## La2Pd2Sn (Immm)
r2SCAN results
unit cell volume (10 atoms): 244.5 Å³
volume per atom: 24.45 Å³